DFT results

formula  symmetry  theory  result  experimental value
CdLaSe4Y  No. 74  r2SCAN+rVV10  density 5.15 g/cm³; energy above competing phases 83 meV/atom; cohesive energy 4.72 eV/atom  -
periclase (magnesia)  -  r²SCAN  bulk modulus 167 GPa  bulk modulus = 159.9 GPa (isothermal, acoustic)